Within HSE06+D3, Be2SeS (space group I-42d, No. 122) is found to have a total magnetic moment per formula unit of 0.00 Bohr magnetons.
barium polonide (space group Fm-3m, No. 225) was studied in HSE06+D3, where its total magnetic moment per formula unit equals 0.00 Bohr magnetons.
YTiAg4 (space group Cmmm, No. 65) was studied in r²SCAN+SOC (remark: another spin order may be lower), where its total magnetic moment per formula unit equals 1.22 Bohr magnetons.
Within r2SCAN, Mg3Rh3Ga (space group Cmmm, No. 65) is found to have a total magnetic moment per formula unit of 0.00 Bohr magnetons.
Within HISS, Co2RuAl4 (space group R3m, No. 160) (remark: another spin order may be lower) is found to have a total magnetic moment per formula unit of 4.88 Bohr magnetons.
rubidium lead trichloride (space group I4mm, No. 107) was studied in r²SCAN+rVV10, where its total magnetic moment per formula unit equals 0.00 Bohr magnetons.
Within r2SCAN, Zr3CoAl2C (space group Fd-3m) is found to have a total magnetic moment per formula unit of 0.00 Bohr magnetons.
Cu2MgO2 (space group P41212) was studied in HSE06, where its total magnetic moment per formula unit equals 0.00 Bohr magnetons.
ZrNiSn (space group P-62m) was studied in r2SCAN, where its total magnetic moment per formula unit equals 0.00 Bohr magnetons.
Within r²SCANh, Ti7Sn(CO3)16 (space group P-1, No. 2) is found to have a total magnetic moment per formula unit of 0.00 Bohr magnetons.
Ni2Zn3Ge (space group Fd-3m) was studied in PBE, where its total magnetic moment per formula unit equals 0.00 Bohr magnetons.
ZrTiI5Br (space group Cm, No. 8) was studied in HSE12s (remark: doubtful: the k-mesh, or the interpolation on it, may be too coarse; another spin order may be lower), where its total magnetic moment per formula unit equals 2.00 Bohr magnetons.
NbTi3CN3 (space group P3m1) was studied in PBEsol (remark: doubtful: two programs disagree under PBEsol; another spin order may be lower), where its total magnetic moment per formula unit equals 0.81 Bohr magnetons.
K2MgMnBr6 (space group P21/c, No. 14) was studied in r²SCAN+U+rVV10, where its total magnetic moment per formula unit equals 0.00 Bohr magnetons.
Within PBE, HgMnTe2 (space group P-4m2) (remark: not the ground state) is found to have a total magnetic moment per formula unit of 4.96 Bohr magnetons.
TiFe5Si4 (space group C2/m, No. 12) was studied in r2SCAN, where its total magnetic moment per formula unit equals 0.00 Bohr magnetons.